DFT results

We ran DFT (LDA) on rhombohedral Al4AsSb3 [R3m] and found that its unit cell volume (hexagonal axes, 24 atoms) is 644.0 Å³. We ran r2SCAN+rVV10 on hexagonal ScIBr [P6_3mc] and found that its unit cell volume (6 atoms) is 176.3 Å³. When GaAlO3 [R-3] is calculated with PBEsol+D3, the unit cell volume (hexagonal axes) is 273.9 Å³ and the number of formula units Z is 6. When orthorhombic In5N2As3 [Imm2] is calculated with MACE-MPA-0 (machine-learned potential), the unit cell volume is 462.4 Å³ and the number of atoms in the cell is 20. When tetragonal Al2ZnPtY [I4mm] is calculated with DFT-r2SCAN, the unit cell volume is 184.4 Å³ and the number of formula units Z is 2. We ran DFT-HSE06 on tetragonal Cd2Pt3Fe [P4/mmm] and found that its unit cell volume is 96.90 Å³, its number of formula units Z is 1 and its volume per atom is 16.15 Å³. We ran DFT-r2SCAN on Sr3Pd7Cu2 [R-3m] and found that its unit cell volume (hexagonal axes, 36 atoms) is 677.5 Å³. When tetragonal CuLiO [I4/mmm] is calculated with MACE-MPA-0+D3(BJ) (machine-learned potential), the unit cell volume (Z = 8) is 271.8 Å³. We ran DFT-PBEsol on rock-salt LiCl [Fm-3m] and found that its unit cell volume is 129.9 Å³ and its number of atoms in the cell is 8. When tetragonal Ga3CuP2Te2 [P-4m2] is calculated with MACE-MPA-0 (machine-learned potential), the unit cell volume (8 atoms) is 194.7 Å³. When monoclinic GaInCu2O4 [C2/m] is calculated with DFT-PBEsol, the unit cell volume is 195.5 Å³, the number of formula units Z is 2 and the volume per atom is 12.22 Å³. When cubic CoNbGe [F-43m] is calculated with OFR2, the unit cell volume is 180.0 Å³, the number of formula units Z is 4 and the volume per atom is 15.00 Å³. We ran DFT-PBEsol on MnFe2Ni3 [P2/m] and found that its unit cell volume (6 atoms) is 64.55 Å³. We ran MACE-MPA-0+D3(BJ) (machine-learned potential) on tetragonal TaHfLaO6 [P4_2nm] and found that its unit cell volume (Z = 2) is 248.6 Å³. We ran DFT-HSE06 on VGe [P213] and found that its unit cell volume is 111.7 Å³ and its number of formula units Z is 4. When orthorhombic AlZn2Cu [Pmmn] is calculated with r2SCAN+rVV10 (remark: doubtful: it relaxed to a cell whose proportions differ from the given one's by over 8%), the unit cell volume is 107.1 Å³ and the number of atoms in the cell is 8. We ran HISS+SOC on monoclinic VWNb2C4 [Cm] and found that its unit cell volume (16 atoms) is 167.4 Å³ and its volume per atom is 10.46 Å³. When orthorhombic Os2YLaGe2Si4 [Amm2] is calculated with DFT-HSE06, the unit cell volume (20 atoms) is 364.2 Å³ and the volume per atom is 18.21 Å³. When tetragonal Pd3Fe2Mn [P4/mmm] is calculated with PET-OMat-S (machine-learned potential), the unit cell volume (6 atoms) is 85.26 Å³. When cubic calcium fluorotitanate (CaTiF6) [Fm-3m] is calculated with DFT-PBEsol, the unit cell volume is 558.0 Å³, the number of formula units Z is 4 and the volume per atom is 17.44 Å³. When BiP [R3m] is calculated with rVV10, the unit cell volume (hexagonal axes, Z = 3) is 163.5 Å³. We ran DFT-r2SCAN on Cu3Au-type SnNi3 and found that its unit cell volume is 50.16 Å³ and its number of formula units Z is 1. When cubic Au3AsSe4 [P-43m] is calculated with SCAN, the unit cell volume (8 atoms) is 174.5 Å³. When cubic La4Po3Te [Pm-3m] is calculated with BEEF-vdW, the unit cell volume (8 atoms) is 294.0 Å³. When trigonal AlIn3P2As2 [P3m1] is calculated with CHGNet 0.3.0 (machine-learned potential), the unit cell volume is 208.2 Å³, the number of atoms in the cell is 8 and the volume per atom is 26.02 Å³. We ran DFT-r2SCAN on monoclinic NiCo2Fe3Mn6 [Cc] and found that its unit cell volume (Z = 4) is 486.9 Å³. We ran r2SCAN+SOC on Ta2NbSi2C5 [P3m1] and found that its unit cell volume is 125.7 Å³ and its number of formula units Z is 1. We ran DFT-PBEsol on orthorhombic barium zinc fluoride (BaZnF4) [Cmcm] and found that its unit cell volume (Z = 4) is 346.2 Å³ and its volume per atom is 14.43 Å³. We ran TM on tetragonal FeRuTiHf [P4mm] and found that its unit cell volume is 58.86 Å³ and its number of formula units Z is 1. When orthorhombic CuCsBr2 [Cmcm] is calculated with r2SCAN+rVV10, the unit cell volume (16 atoms) is 479.4 Å³. We ran DFT-PBE on tetragonal Ni2LaP2 [I4/mmm] and found that its unit cell volume is 155.6 Å³, its number of atoms in the cell is 10 and its volume per atom is 15.56 Å³. We ran r2SCAN+rVV10 on tetragonal CuBaSi [P4/nmm] and found that its unit cell volume is 167.0 Å³ and its number of atoms in the cell is 6.